{"compound": "rhombohedral CuCdScO3", "space_group": "R3m", "method": "r²SCAN+rVV10", "shear elastic modulus [GPa]": 26, "E [GPa]": 73}
{"compound": "monoclinic CdGa7Al7PbAs16", "space_group": "C2", "method": "HSE06", "E_f [eV per atom]": -0.5}
{"compound": "monoclinic BaNiReO6", "space_group": "C2", "method": "r²SCAN+U", "computed band gap [eV]": 1.2}
{"compound": "La3Mg2In4", "space_group": "C2/m", "method": "r²SCAN", "absorptive part of the interband relative permittivity at 0.5 eV": 43, "absorptive part of the interband relative permittivity at 0.75 eV": 29, "absorptive part of the interband relative permittivity at 1 eV": 30, "absorptive part of the interband relative permittivity at 1.25 eV": 25, "absorptive part of the interband relative permittivity at 1.5 eV": 22, "absorptive part of the interband relative permittivity at 2 eV": 20}
{"compound": "C", "space_group": "Ia-3", "method": "r²SCANh", "computed minimum direct energy gap [eV]": 3.40, "density ρ [g/cm³]": 3.61, "measured": "C (diamond, Fd-3m): smallest direct gap 7.12 eV (onset of direct absorption, natural diamond, optical absorption); C (phase not stated): density 3.51 g/cm³"}
{"compound": "orthorhombic LaIrIn4", "space_group": "Pmma", "method": "r²SCAN", "total DOS at the Fermi energy calculated with SOC [per eV per atom]": 0.29}
{"compound": "La3CuAg2In3", "space_group": "P-62m", "method": "r²SCAN", "computed band gap [eV]": 0.0}
{"compound": "ZnO2", "space_group": "Pa-3", "system": "+1% biaxial strain in the (110) plane, other dimensions held", "method": "r²SCAN+D4", "remark": "without LO-TO splitting", "ω_max(Γ) [cm-1]": 875}
{"compound": "tetragonal NbO2 (niobium dioxide)", "space_group": "I41/amd", "system": "+3% biaxial strain in the (001) plane, other dimensions held", "method": "r²SCAN", "DOS near E_F (about ±0.2 eV) [states/eV per atom]": 0.317, "elastic strain energy [meV per atom]": 42.47, "half-trace of the in-plane stress tensor (compression negative) [GPa]": 17.79}
{"compound": "MgY3O", "space_group": "Pm-3m", "method": "HSE06", "softest optical mode frequency at q = 0 (negative if unstable) [cm-1]": 134.3}
{"compound": "tetragonal CuMnFeTe4", "space_group": "P4122", "method": "r²SCAN", "shear elastic modulus [GPa]": 18.7, "E [GPa]": 50.4, "lateral contraction ratio ν": 0.35, "density ρ [g/cm³]": 6.51, "bulk modulus (K) [GPa]": 56.2, "universal anisotropy index A^U": 0.07}
{"compound": "Sr2YAlS5", "space_group": "Cmc21", "system": "(100) surface, ending in Sr2YAlS5 over Sr2YAlS5, from the bulk band edges", "method": "r²SCAN", "conduction band minimum below the vacuum level [eV]": 2.9}
{"compound": "trigonal Sr2CN2F2", "space_group": "P-3m1", "method": "HSE06", "computed band gap [eV]": 5.0}
{"compound": "NbGa3 on Si(111)", "method": "r²SCAN with HSE06 band edges", "remark": "this method failed its lab check", "φ_Bn [eV]": 0.67, "φ_Bp [eV]": 0.45}
{"compound": "Pu2Zn3Ga", "space_group": "R-3m", "method": "PET-OMat-S (machine-learned potential)", "frequency of the highest optical mode at Γ in the computed cell [cm-1]": 215.5, "E_mix (ref. PuZn2 and PuGa2, both Fd-3m) [meV per atom]": -24.04}
{"compound": "orthorhombic Ba2CaO3", "space_group": "Immm", "method": "rigid-ion Morse (force field)", "shear modulus (VRH average) [GPa]": 36.44, "modulus of elasticity (Hill average) [GPa]": 92.81, "ν_VRH": 0.274, "longitudinal wave speed c_L in a polycrystal [km s⁻¹]": 4.603, "S-wave velocity of the polycrystalline material [km s⁻¹]": 2.570, "Θ_D (elastic) [K]": 323.9}
{"compound": "orthorhombic Ta2Mn", "space_group": "Cmcm", "method": "r²SCAN", "resistivity–mean free path product along the worst axis [×10⁻¹⁶ Ω m²]": 22.2}
{"compound": "HfSe5", "space_group": "Cmcm", "system": "(041) surface", "method": "r²SCAN+rVV10", "surface energy σ [J m⁻²]": 0.3}
{"compound": "Mg2Y", "space_group": "I4/mmm", "method": "WC+SOC", "DOS near E_F (about ±0.2 eV) [states/eV per atom]": 0.922, "average Fermi velocity [10⁵ m/s]": 4.210}
{"compound": "RePt3", "space_group": "I4/mmm", "method": "r²SCAN+SOC", "DOS near E_F (about ±0.2 eV) [states/eV per atom]": 0.674, "average Fermi velocity [10⁵ m/s]": 4.886}
{"compound": "orthorhombic SrPbGa4O8", "space_group": "Imm2", "method": "r²SCAN + spin-orbit coupling", "valence-band spin splitting Δ_v [meV]": 0.00, "valence-band spin-splitting strength α_v [eV Å]": 0.06, "spin splitting of the conduction band [meV]": 230}
{"compound": "hexagonal Ta4GaC3", "space_group": "P63/mmc", "system": "H(i) center", "method": "r²SCAN", "binding energy for single-H insertion [eV]": -0.84, "relaxation volume of one H interstitial [Å³]": 1.6, "M_tot(host cell + one H atom) − M_tot(host cell) [Bohr magnetons]": 0.00}
{"compound": "Rb3PbCe2S6", "space_group": "C2/m", "method": "HSE06", "computed minimum direct energy gap [eV]": 0.27}
{"compound": "(001) orthorhombic Ca3VN3 surface", "space_group": "Cmcm", "system": "Ca3VN3-terminated, with Ca3VN3 beneath, from the bulk band edges", "method": "HSE06", "conduction band minimum below the vacuum level [eV]": 1.9}
{"compound": "orthorhombic PdPt5Ag2", "space_group": "Immm", "system": "+1.6% uniaxial strain along [001], other dimensions held", "method": "PET-OMat-S (machine-learned potential)", "remark": "without LO-TO splitting", "ω_max(Γ) [cm-1]": 201}
{"compound": "trigonal BaAg2MgV2O8", "space_group": "P-3", "system": "electron transport", "method": "r²SCAN + spin-orbit coupling", "remark": "The electrons are so heavy that they may hop rather than move in bands, which the calculation assumes", "S (300 K, doping 1e+18 cm⁻³) [uV/K]": -786, "S (300 K, doping 1e+19 cm⁻³) [uV/K]": -588, "S (300 K, doping 1e+20 cm⁻³) [uV/K]": -390, "S (300 K, doping 1e+21 cm⁻³) [uV/K]": -199}
{"compound": "half-Heusler titanium nickel tin", "space_group": "F-43m", "method": "r²SCAN+rVV10", "highest principal lattice thermal conductivity (LTC) at 300 K from an r2SCAN phonon BTE calculation [W/m·K]": 18.59}
{"compound": "monoclinic ordered Ga0.25Al0.75N", "space_group": "Pm", "method": "r²SCAN", "remark": "signs depend on the cell's orientation", "Pockels tensor component r11 (electronic part) [pm/V]": 0.36, "Pockels tensor component r31 (electronic part) [pm/V]": 0.08, "Pockels tensor component r21 (electronic part) [pm/V]": 0.06, "Pockels tensor component r62 (electronic part) [pm/V]": 0.06, "Pockels tensor component r53 (electronic part) [pm/V]": 0.08, "Pockels tensor component r23 (electronic part) [pm/V]": 0.15}
{"compound": "CoNa2Se2", "space_group": "Ibam, orthorhombic", "system": "neutral antisite Co on the Na sublattice, supercell size: 30 atoms", "method": "r²SCAN", "remark": "not the ground state", "DOS near E_F (about ±0.4 eV) [states/eV per atom]": 0.206, "spin polarization P close to the Fermi level [%]": -50.46, "total spin moment per cell [Bohr magnetons]": 20, "highest spin moment of any atom [Bohr magnetons]": 2.312}
{"compound": "monoclinic FeSb3(PO4)4", "space_group": "Pm", "method": "r²SCAN+U", "magnetization M [μB per atom]": 0.0}
{"compound": "Magnus's green salt (diamminedichloroplatinum(II))", "method": "r²SCAN+rVV10", "E_f [eV per atom]": -0.6, "measured": "Pt(NH3)2Cl2 (P-1): formation enthalpy -467.4 kJ/mol (298 K, cis isomer)"}
{"compound": "La6YS8", "space_group": "Fm-3m", "method": "r²SCAN+rVV10", "K_0 [GPa]": 76}